First-principles data

DFT-r2SCAN gives RbLiCdO2 (#12) an electron band mass of 0.39 m_e.

DFT-r2SCAN predicts that Y5Pa2O12 (#12) has an electron band mass of 12.00 m_e.

r2SCAN+U gives Cd2MnNbO6 (C2/m) an electron band mass of 0.95 m_e.

r2SCAN+rVV10 gives C6H16Cu2N2O12 (#2) an electron band mass of 33.00 m_e.

MVS predicts that CSe2 (#62) has an electron band mass of 1.29 m_e.

r2SCAN+U+rVV10 gives C4H14N2O10Te2V2 (P-1) an electron band mass of 5.50 m_e.

r2SCAN+U predicts that Rb2RaU2O7 (#139) has an electron band mass of 4.00 m_e.

DFT-r2SCAN gives Rb2RaTa2O7 (I4/mmm) an electron band mass of 0.49 m_e.

GLLB-SC predicts that C12O12Ru4S4 (#217) (under 4.5 GPa) has an electron band mass of 3.24 m_e.

HSE06+D3 gives C6H3F3 (#15) an electron band mass of 3.05 m_e.

rVV10 predicts that an atomically thin sheet of Bi5SbS3Te6 (#8) (1-layer) has an electron band mass of 0.12 m_e.

DFT-HSE06 gives Zn3Se2Te (P3m1) an electron band mass of 0.13 m_e.

DFT (LDA) gives KRb3BeP2 (R3m) an electron band mass of 0.29 m_e.

r2SCAN+U+rVV10 gives Cs3LiCr2Br9 (#164) an electron band mass of 0.53 m_e.

DFT-r2SCAN predicts that MgHgO2 (R-3m) has an electron band mass of 0.48 m_e.

r2SCAN+rVV10 predicts that RbTlGa2Br8 (#148) has an electron band mass of 0.51 m_e.

r2SCAN+rVV10 gives RbKLiAs (#160) an electron band mass of 0.19 m_e.

DFT-HSE06 gives Ga2SSe2 (#44) an electron band mass of 0.20 m_e.

PBEsol+D3 predicts that LaAlSe3 (#167) has an electron band mass of 0.70 m_e.

DFT-r2SCAN gives YTiSbO6 (#149) an electron band mass of 1.20 m_e.

r2SCAN+U gives Ba2CaV2Si4O14 (#1) an electron band mass of 11.00 m_e.

TASK predicts that MgSn3O4 (#25) has an electron band mass of 0.42 m_e.

DFT-PBEsol predicts that Pb3Zn4Te7 (Cm) has an electron band mass of 0.63 m_e.

r2SCAN+U+rVV10 predicts that Mn5SnCl12 (C2/m) has an electron band mass of 2.00 m_e.